DFT results

| Compound | Space group | System | Method | Result | expt. |
|---|---|---|---|---|---|
| YMgCo$_2$Ni$_2$ | Imm2, No. 44 | - | r2SCAN | average volume per atom 14.3 Å³/atom | - |
| Cu3B7O13I | F-43c | - | r2SCAN+U | energy above the convex hull 12 meV atom⁻¹; calculated density 4.61 g cm⁻³; DFT+SOC formation energy -2.142 eV per atom | density = 4.608 g/cm³ (cubic boracite, X-ray density, X-ray diffraction) |
| alpha-CoC$_2$O$_4$·2H$_2$O | - | - | r2SCAN+U+rVV10 | largest spin magnetic moment in an atom-centered sphere 2.64 Bohr magnetons | - |
| 4H-SiC | P6$_3$mc, No. 186 | pair made of an Al substitutional on Si and a C-on-Si antisite defect | r2SCAN | pair binding energy (positive = bound) for $\mathrm{Al_{Si}}$[1−] + $\mathrm{C_{Si}}$[0] ⇌ ($\mathrm{Al_{Si}}$–$\mathrm{C_{Si}}$)[1−] 0.00 eV | - |
| LiCl$_3$ | P2$_1$/m, No. 11 | - | r2SCAN+rVV10 | electron effective mass at 27° from the normal to the bc plane 2.3 m_e; electron effective mass along the b axis 2.7 m_e | - |
| Zn$_2$SnSiO$_6$ | R3, No. 146 | +3.6% biaxial strain in the (11-20) plane, other dimensions held | r2SCAN | lowest optical phonon frequency at Γ (imaginary shown as negative) 77.11 cm^-1; mean electronic dielectric constant ε$_∞$ 4.279; n$_∞$ (orientational average) 2.068 | - |
| ZnAl$_6$SiN$_8$ | P-42m, No. 111 | - | r2SCAN | lowest optical phonon frequency at Γ (imaginary shown as negative) 177.3 cm^-1; isotropic average of the lattice thermal conductivity tensor at 300 K 62.07 W/(m·K); phonon thermal conductivity perpendicular to the c-axis at 300 K 65.57 W/(m·K); c-axis lattice thermal conductivity at 300 K 55.08 W/(m·K); directionally averaged lattice thermal conductivity at 300 K without isotope scattering 64.97 W/(m·K) | - |
| CuHg$_2$GaS$_4$ | I-4, No. 82 | hole-type charge carriers | HSE06 + SOC | thermopower at 900 K for a doping level of 1e+18 cm⁻³ 661 μV/K; thermopower at 900 K for a doping level of 1e+19 cm⁻³ 541 μV/K; thermopower at 900 K for a doping level of 1e+20 cm⁻³ 345 μV/K; thermopower at 900 K for a doping level of 1e+21 cm⁻³ 160 μV/K | - |
| Ba3V2O8 | R-3m | (01-12) surface, ending in O over Ba | r2SCAN | offset of occupied surface levels above the VB edge 0.59 eV; mean in-plane tensile surface stress 1.0 N/m | - |
| C8H8CuN4NaO2Se4 | P21/c | - | r2SCAN+rVV10 | copper 3d occupation number per atom 9.5; band center ε_3d − E$_{VBM}$ of occupied Cu states -3.67 eV; carbon 2p occupation number per atom 2.4; band center ε_2p − E$_{VBM}$ of occupied C states -6.08 eV; oxygen 2p occupation number per atom 5.0; band center ε_2p − E$_{VBM}$ of occupied O states -5.49 eV | - |
| Sr$_2$GeO$_4$ | Fddd, No. 70 | hole-type charge carriers | HSE06 + SOC | thermopower at 300 K for a doping level of 1e+18 cm⁻³ 721 μV/K; thermopower at 300 K for a doping level of 1e+19 cm⁻³ 523 μV/K; thermopower at 300 K for a doping level of 1e+20 cm⁻³ 326 μV/K; thermopower at 300 K for a doping level of 1e+21 cm⁻³ 137 μV/K | - |
| LiSbSeS | Pnma, No. 62 | - | r2SCAN+rVV10 | calculated density 4.26 g cm⁻³; energy above the convex hull of competing phases 23 meV atom⁻¹; cohesive energy 3.29 eV per atom | - |
| Zr3Al | I4/mmm | - | r2SCAN | interband ε$_2$ at 0.5 eV 76; interband ε$_2$ at 0.75 eV 60; interband ε$_2$ at 1 eV 46; interband ε$_2$ at 1.25 eV 34; interband ε$_2$ at 1.5 eV 29; interband ε$_2$ at 2 eV 21 | - |
| Sn$_{12}$PoS$_{23}$ | P1, No. 1 | - | HSE06+D3 | computed bandgap 0.85 eV | - |
| B | Pnnm, No. 58 | - | r2SCAN + SOC | intrinsic electrical conductivity in the a direction divided by the relaxation time at 900 K 0.00045 ×10¹⁸ per Ω m s; undoped electrical conductivity over relaxation time along the b axis at 900 K 0.00048 ×10¹⁸ per Ω m s; conductivity-to-relaxation-time ratio (undoped, c direction, 900 K) 0.0017 ×10¹⁸ per Ω m s | - |
| WFe$_3$Pd$_{12}$ | P4/mmm, No. 123 | - | r2SCAN | N(E$_F$) with SOC 0.39 per eV per atom | - |
| Sc$_3$Rh$_4$Zn$_5$ | P-3m1, No. 164 | - | r2SCAN | ΔH$_f$ -0.59 eV per atom | - |
| In2AlCrSe6 | C2/c | - | r2SCAN | mean net atomic charge of In from Bader analysis 1.17 e; mean net atomic charge of Al from Bader analysis 2.23 e; mean net atomic charge of Cr from Bader analysis 1.28 e; mean net atomic charge of Se from Bader analysis -0.97 e | - |
| CuZnMnSnSe$_4$ | I-4, No. 82 | - | HSE06 | computed bandgap 0.44 eV | - |
| Ru5AuAl6 | Immm | - | r2SCAN | reflectivity at 450 nm 42 %; reflectivity at 550 nm 39 %; reflectivity at 633 nm 35 %; reflectivity at 650 nm 35 % | - |
| MnAu$_3$Ga | Cmcm, No. 63 | - | r2SCAN | computed bandgap 0.00 eV | - |
| TiSnSe$_4$ | C2/m, No. 12 | - | OFR2 | density of states within about 0.2 eV of the Fermi energy 0.360 states/eV per atom | - |
| TiCu$_3$ | Fm-3m, No. 225 | - | HSE06 | average volume per atom 12.9 Å³/atom | - |
| Ag$_2$In$_2$GeS$_6$ | Cc, No. 9 | - | r2SCAN | ΔH$_f$ -0.53 eV per atom | - |
| Sr$_2$PtHfO$_6$ | Fm-3m, No. 225 | - | r2SCAN | energy above the convex hull 17 meV atom⁻¹; cohesive energy 5.96 eV per atom; calculated density 8.20 g cm⁻³; DFT+SOC formation energy -2.698 eV per atom | - |
| Rb$_2$CrSnCl$_6$ | C2/m, No. 12 | - | r2SCAN+U+rVV10 shifted to the HSE06 gap | long-wavelength refractive index 1.87; electronic dielectric constant 3.51; index of refraction at 589 nm 1.96; birefringence Δn at long wavelengths 0.031; birefringence value (Δn) at λ = 589 nm 0.078; absorption threshold for vertical transitions at α = 1 μm⁻¹ 2.43 eV | - |
| SrCl$_2$·6H$_2$O | P321, No. 150 | - | r2SCAN+rVV10 | F$_{vib}$(50 K) 197 meV atom⁻¹; F$_{vib}$(100 K) 196 meV atom⁻¹; F$_{vib}$(200 K) 187 meV atom⁻¹; F$_{vib}$(298 K) 173 meV atom⁻¹; F$_{vib}$(600 K) 103 meV atom⁻¹; F$_{vib}$(1000 K) -33 meV atom⁻¹ | - |
| In$_3$GeO$_6$ | Cmc2$_1$, No. 36 | - | HSE06 + SOC | Seebeck coefficient at zero doping and T = 300 K -1 μV/K; Seebeck coefficient at zero doping and T = 600 K -2 μV/K; Seebeck coefficient at zero doping and T = 900 K -3 μV/K | - |
| Zr$_2$Mn | I4/mmm, No. 139 | - | HSE06 | density of states within about 0.2 eV of the Fermi energy 0.841 states/eV per atom; mean magnitude of the group velocity on the Fermi surface 3.926 10⁵ m/s | - |
| Ca$_2$Sc$_2$Bi$_2$P | I4/mmm, No. 139 | - | r2SCAN+rVV10 | N(E$_F$) with SOC 0.61 per eV per atom | - |
| NaZnAlS$_3$ | Pmn2$_1$, No. 31 | - | r2SCAN | shear modulus 22 GPa; Young's modulus E 58 GPa | - |
| cubic SrTiO$_3$ (100) grown on cubic BaO (100) | - | - | r2SCAN+rVV10 | ideal work of separation (W$_{sep}$) 2.95 J/m²; shortest distance across the interface 1.98 Å; interface dipole Δ 2.92 eV | - |